| Formula | Symmetry | Case | Functional | Remark | Result | experiment |
|---|---|---|---|---|---|---|
| KBeSbSe3 | P21/m | - | r2SCAN+rVV10 shifted to the HSE06 gap | - | n (λ = 589 nm, E at 14° to a) 2.55; RI at 589 nm (27° from the c axis) 3.33; n_b(589 nm) 3.37 | - |
| EuBiSb | Cmcm | - | r2SCAN+rVV10 | - | principal component of the electric field gradient at the europium site 2.03 ×10²¹ V/m²; asymmetry parameter of the electric field gradient at Eu 0.78; Eu quadrupolar coupling constant C_Q (absolute value) 44.4 MHz; frequency of the uppermost Eu NQR line 12.2 MHz; principal component of the electric field gradient at the bismuth site -68.5 ×10²¹ V/m²; asymmetry parameter of the electric field gradient at Bi 0.04 | - |
| Ba2TiSe2S2 | I4/mmm | - | r2SCAN + SOC | The undoped crystal's own electrons and holes change the coefficient by 10 μV/K or more up to 10²⁰ per cm³ at 300 K, up to 10²⁰ at 600 K and up to 10²¹ at 900 K, and the second set's often at heavier doping and lower temperature too. Those values, of which some even have their sign reversed, hang on the overlap, and on giving electrons and holes the same relaxation time. r2SCAN can close a real gap. HSE06 gives these bands a gap of 0.36 eV | intrinsic Seebeck coefficient at 300 K with DOS scattering -100 uV/K; intrinsic Seebeck coefficient at 600 K with DOS scattering -104 uV/K; intrinsic Seebeck coefficient at 900 K with DOS scattering -98 uV/K | - |
| Ho2Si4CN6 | P21/c | - | r2SCAN meta-GGA | - | mean atomic volume 11.6 A^3/atom | - |
| BaAg2S2 | P-3m1 | Sr on Ag's site, in the growth that favours it most | r2SCAN with HSE06 band edges | - | formation energy (E_F = E_g/2) 1.44 eV | - |
| Cu3Ni4ZrO12 | Im-3 | - | r2SCAN+U | - | saturation magnetisation μ_0M_s 0.32 T; spin polarisation at the Fermi level 100 % | - |
| Y5Pd2Ga | I4/mcm | - | r2SCAN meta-GGA | - | saturation magnetisation μ_0M_s 0.039 T; spin polarisation at the Fermi level -1 % | - |
| MnGe2F6 | P21/c | - | r2SCAN+U | - | magnetization M 0.00 μB per atom | - |
| Hf3Ti | Imm2 | - | r2SCAN meta-GGA | - | mean Bader basin volume V_Bader of Hf 22.9 Å3; mean Bader basin volume V_Bader of Ti 15.9 Å3 | - |
| B2AsP | P-4m2 | phosphorus-site oxygen, in the growth environment that most promotes this defect | r2SCAN with HSE06 band edges | - | formation energy (E_F = E_g/2) 4.75 eV | - |
| Ge3N4 | I-43d | - | r2SCAN meta-GGA | - | volumetric mass density 5.772 g cm⁻³; mean distance to the closest neighbouring atom 1.845 angstrom; unit cell dimension a 6.806 angstrom; average bond length from Ge to its 8 closest atoms 2.514 angstrom | Ge3N4 (phase not stated): density = 5.25 g/cm³ (300 K) |
| Cu3ScS3 | R-3 | holes | HSE06 + SOC | - | maximum S²σ/τ at 300 K 18 ×10¹⁰ W/(m K² s); maximum S²σ/τ at 600 K 43 ×10¹⁰ W/(m K² s); maximum S²σ/τ at 900 K 67 ×10¹⁰ W/(m K² s) | - |